Computed values

GdAuOS (space group P2221) was studied in r²SCAN, where its volume of the unit cell (16 atoms) equals 349.8 Å³.
Within GGA-PBEsol, Ga3AlP2As2 (space group Fmm2) is found to have a unit-cell volume (32 atoms) of 685.4 Å³ and a volume per atom of 21.42 Å³.
Within rev-vdW-DF2, Ho2SBr2 (space group R-3m) is found to have a volume of the conventional unit cell (hexagonal axes, 15 atoms) of 381.0 Å³.
Within HSE, LuPtP (space group P-6m2) is found to have a unit cell volume of 54.83 Å³ and a number of formula units Z of 1.